SrCo2AsP (space group I4mm) was studied in r²SCAN, where its Bader partial charge averaged over Sr sites equals 1.42 e, its Bader partial charge averaged over Co sites equals 0.09 e, its Bader partial charge averaged over As sites equals -0.77 e and its Bader partial charge averaged over P sites equals -0.83 e.